DFT results

- YScPd (Pnma): r2SCAN meta-GGA unit cell volume (Z = 4) 274.8 Å³, volume per atom 22.90 Å³
- BaMgTe2 (Pnma): r2SCAN+rVV10 cell volume V (Z = 4) 556.0 Å³
- MgCuAg (P4/nmm): r2SCAN meta-GGA unit cell volume (6 atoms) 94.86 Å³, volume per atom 15.81 Å³
- HfTaNbMo3 (Cmm2): HSE06 hybrid DFT unit cell volume (12 atoms) 204.6 Å³
- Ca2Mn2CoAs3 (Cmcm): r2SCAN meta-GGA unit cell volume (32 atoms) 672.6 Å³
- FeSeS (Pmn21): SOGGA conventional cell volume 85.42 Å³, number of atoms in the cell 6, volume per atom 14.24 Å³
- MgI2 (magnesium iodide) (R-3m): r2SCAN+D3(BJ) cell volume V (hexagonal axes) 619.7 Å³, number of atoms in the cell 18
- Hg6S5Se (P3m1): DFT (PBE) unit-cell volume (Z = 1) 332.3 Å³, volume per atom 27.69 Å³
- GeSi5C6 (P3m1): GFN1-xTB (tight binding) cell volume V (Z = 1) 137.3 Å³
- HfGeO4 (hafnium germanate) (I-4m2): r2SCAN meta-GGA cell volume (12 atoms) 146.8 Å³
- Cs3RbSe2 (P-4m2): DFT-LDA unit cell volume 264.3 Å³, number of formula units Z 1, volume per atom 44.05 Å³
- Ti2Al5 (C2/m): r2SCAN meta-GGA cell volume 222.3 Å³, number of formula units Z 2
- PdZr2N3 (P21/m): r2SCAN meta-GGA volume of the conventional unit cell (12 atoms) 163.4 Å³
- Cd2BeTe3 (P31): r2SCAN+rVV10 conventional cell volume 538.4 Å³, number of atoms in the cell 18, volume per atom 29.91 Å³
- cubic tungsten carbide: DFT (PBEsol) unit-cell volume 82.29 Å³, number of atoms in the cell 8, volume per atom 10.29 Å³
- Sc2PO (R-3m): MACE-MPA-0 (machine-learned potential) volume of the conventional unit cell (hexagonal axes) 178.2 Å³, number of atoms in the cell 12
- IrAu5 (Cmmm): SevenNet-0 (machine-learned potential) cell volume 208.4 Å³, number of formula units Z 2
- Cd3PuO6 (P-1): r2SCAN+U unit cell volume 292.6 Å³, number of formula units Z 2, volume per atom 14.63 Å³
- TiPd2 (C2/m): r2SCAN meta-GGA conventional cell volume 91.05 Å³, number of atoms in the cell 6
- MgZnSe2 (R3m): DFT (PBEsol) unit cell volume (hexagonal axes, 12 atoms) 290.8 Å³
- MoGeSi (I4mm): DFT (PBEsol) unit-cell volume (6 atoms) 84.36 Å³, volume per atom 14.06 Å³
- NiGa12O19 (C2/m): r2SCAN meta-GGA volume of the unit cell 1331 Å³, number of atoms in the cell 128
- Ti2VPd3Ge3 (Amm2): HSE06 hybrid DFT (remark: not the ground state; doubtful) cell volume V 272.3 Å³, number of atoms in the cell 18
- ZnSnTe2 (P-6m2): rev-vdW-DF2 unit cell volume 303.6 Å³, number of formula units Z 2, volume per atom 37.95 Å³
- CsScS2 (P63/mmc): r2SCAN+D3(BJ)+SOC cell volume V 203.4 Å³, number of formula units Z 2, volume per atom 25.42 Å³
- YPt2B2 (Fddd): MACE-MPA-0 (machine-learned potential) (remark: doubtful: it relaxed to a cell whose proportions differ from the given one's by over 8%) unit cell volume (40 atoms) 621.8 Å³, volume per atom 15.55 Å³
- K2FeCuSb2 (P-4m2): r2SCAN meta-GGA conventional cell volume (6 atoms) 163.6 Å³
- Sr3CoFe2O6 (P4/mmm): DFT (PBEsol) cell volume V (12 atoms) 152.4 Å³, volume per atom 12.70 Å³
- SnZnSe2 (P6_3mc): r2SCAN+rVV10 volume of the unit cell 219.0 Å³, number of formula units Z 2
- MoPd2 (Immm): r2SCAN meta-GGA unit cell volume 89.14 Å³, number of formula units Z 2
- Tb4GaSbS9 (Aea2): RPBE unit-cell volume 2807 Å³, number of formula units Z 8, volume per atom 23.39 Å³
- ScRuNiSn (F-43m): MS2 cell volume V (Z = 4) 249.0 Å³